Calculated properties

| compound | symmetry | method | energy above hull (E_hull) [meV per atom] | cohesive energy (E_coh) [eV per atom] | mass per unit volume [g/cc] |
|---|---|---|---|---|---|
| monoclinic RbHP2O6 | C2/c | DFT (r2SCAN) | 0.0 | 4.86 | 2.77 |